First-principles data

At the the study of a defect (r2SCAN+rVV10, against HSE06's band edges) level, Ag substituting for Cd in CdSiP2 (Pca2_1) shows a defect formation energy at mid-gap under the most favorable growth conditions of 0.29 eV. At the the study of a defect (r2SCAN+rVV10, against HSE06's band edges) level, Co substituting for Si in SnCd2SiAs4 (I-4) shows a defect formation energy at mid-gap under the most favorable growth conditions of 1.98 eV.